Computed values

rhombohedral CdGa₄Sb₄Se (R3m, no. 160), (011̄20) face, CdGa₄Sb₄ termination above Se, from the bulk band edges / HSE06 hybrid DFT / surface electron affinity (EA) 4.06 eV
monoclinic Ba₂Se₄Ti (P2₁/m, no. 11), (001) face, Ba termination above Se, from the bulk band edges / HSE06 hybrid DFT / surface electron affinity (EA) 1.95 eV